MgF2 (Pbcn); r2SCAN; K/μ: 1.91; vl: 7.32 km/s; transverse elastic wave velocity vt: 4.06 km/s; vm: 4.52 km/s; T_Debye: 611 K; minimum lattice thermal conductivity: 1.8 W/(m K) [lab value: MgF2 (rutile, P42/mnm): longitudinal speed of sound = 7.4 km/s (polycrystal), transverse speed of sound = 4.14 km/s (polycrystal); MgF2 (tetragonal, P42/mnm): Debye temperature = 535 K (single crystal)]
ZrMo2Se4Te2 (Cm), biaxial ε∥ = -1.5%, (010) plane; r2SCAN+rVV10; total energy per atom referenced to zero strain: -0.444 meV per atom; direction-averaged in-plane stress σip (positive for tension): -0.741 GPa
luzonite-type InGa3P4 (P-43m); r2SCAN with HSE06 band edges; p-type pinning energy E_pin(p) − E_VBM: -0.50 eV; n-type doping limit below the CBM: -0.24 eV
Na3LiNiRuO6 (C2); r2SCAN+U; largest local spin moment inside an integration sphere: 1.50 Bohr magnetons
Fr2LiAlP2 (Ibam); r2SCAN+rVV10; a-axis hole mass mh,a: 1.3 m0; hole effective mass along the c axis: 2.6 m0
Zn(VO)2(PO4)2 (Fdd2); r2SCAN+U; electron effective mass for density of states calculations: 5.5 m0; effective density of states in the conduction band at 300 K: 3.2e+20 per cm³; CB1–CB2 separation within the CBM spin channel: 0.00 eV; E_CBM(opposite spin) − E_CBM: 0.84 eV; hole effective mass mp*: 8.0 m0; valence-band density-of-states effective mass: 11 m0
Fe3Ir (P4/mmm); OFR2; total magnetic moment per atom: 2.25 μ_B/atom
LiAl2PN4 (I-42m); r2SCAN; hole effective mass in the ab plane: 1.6 m0; hole effective mass along the c axis: 2.2 m0